First-principles data

When B1 magnesium monoxide is calculated with r2SCAN+rVV10, the unit cell volume is 73.29 Å³, the number of formula units Z is 4 and the volume per atom is 9.162 Å³.
We ran DFT-PBE on CoIr2 in P-3m1 and found that its unit cell volume is 40.40 Å³, its number of atoms in the cell is 3 and its volume per atom is 13.47 Å³.
When SrLiP in R-3m is calculated with DFT (r2SCAN), the unit cell volume (hexagonal axes) is 484.4 Å³ and the number of atoms in the cell is 18.
When ZrMo2Al4 in I4/mmm is calculated with DFT (r2SCAN), the unit cell volume (14 atoms) is 229.9 Å³ and the volume per atom is 16.42 Å³.
We ran r2SCAN+rVV10 on SnZn3Se3Te in P3m1 and found that its unit cell volume is 211.4 Å³ and its number of atoms in the cell is 8.
When NaBaCoH6 in F-43m is calculated with DFT (r2SCAN), the unit cell volume (36 atoms) is 434.2 Å³.
When SbSe in P2₁/m is calculated with r2SCAN+rVV10, the unit cell volume is 229.7 Å³ and the number of formula units Z is 4.
When Al₆Pt₄RhRu in I4/mmm is calculated with HISS, the unit cell volume (Z = 2) is 333.0 Å³ and the volume per atom is 13.88 Å³.
When FeCo4Ni8 in C2/m is calculated with PET-OMat-S (machine-learned potential), the unit cell volume (Z = 2) is 282.3 Å³ and the volume per atom is 10.86 Å³.
When Pt₃Se in Cmcm is calculated with hybrid DFT (HSE06), the unit cell volume is 266.4 Å³ and the number of atoms in the cell is 16.
We ran DFT (r2SCAN) on RhMg₃Y in P2₁/m and found that its unit cell volume (Z = 2) is 218.3 Å³.
When HfZr5N3 in Cmmm is calculated with r2SCAN+rVV10, the unit cell volume is 572.4 Å³ and the number of formula units Z is 4.
When GaPdCr₆ in Pm-3 is calculated with DFT (r2SCAN), the unit cell volume is 96.16 Å³ and the number of atoms in the cell is 8.
When Ta₃BaO₈ in Cmmm is calculated with DFT (r2SCAN), the unit cell volume is 1268 Å³ and the number of atoms in the cell is 96.
We ran MS2 on BiMgHg in P4/nmm and found that its unit cell volume is 148.8 Å³ and its number of formula units Z is 2.
When sodium orthophosphate in P2₁3 is calculated with DFT (r2SCAN), the unit cell volume is 398.1 Å³, the number of atoms in the cell is 32 and the volume per atom is 12.44 Å³.